Simulation summary

Formula	Space group	System	Method	Remark	Substitution energy [eV]
Al2CuNi	Fm-3m	Zn-for-Al substitution, 1 out of 16	HSE06	doubtful: it includes the strain energy of another functional's geometry	0.48
CoNiCuAl3	P4mm	Fe substituting for Ni, 1 in 4	GGA-PBEsol	-	0.59
AlB3N4	P-43m	Ge-for-B substitution, 1 out of 12	rVV10	doubtful: it includes the strain energy of another functional's geometry	5.31
PtRh3	Pm-3m	Fe-for-Rh substitution, 1 out of 24	MACE-MPA-0 (machine-learned potential)	-	-0.41
Al3Ta4	P6/mmm	Hf-for-Ta substitution (8-fold site), 1 out of 16	mBEEF	doubtful: it includes the strain energy of another functional's geometry	-0.10
ordered AlAs0.375Sb0.625	Pm	P-for-Sb substitution (site 2 of 4), 1 out of 20	MACE-MPA-0+D3(BJ) (machine-learned potential)	-	-0.80
NiLa2GeO6	C2/m	Al-for-Ge substitution, 1 out of 4	GGA-PBEsol	not the ground state	-2.80
In3Te4	R-3m	Co-for-In substitution (site 1 of 2), 1 out of 12	r²SCAN	doubtful: it includes the strain energy of another functional's geometry	1.57
H2I3	Fdd2	Te-for-I substitution (site 1 of 2), 1 out of 18	rVV10	doubtful	-0.51
ZnCdGeO4	Imma	Sb-for-Zn substitution, 1 out of 4	GGA-PBEsol	-	2.50
SnSb2Te4	R-3m	Se-for-Te substitution (3-fold site), 1 out of 16	rVV10	-	-0.11
CuAl2-type In2Ag	-	Hf-for-Ag substitution, 1 out of 8	r²SCAN	-	0.33
Al5Mo	C2/c	Fe-for-Al substitution (next to 9 Al and 3 Mo), 1 out of 30	PET-OMat-S (machine-learned potential)	-	0.51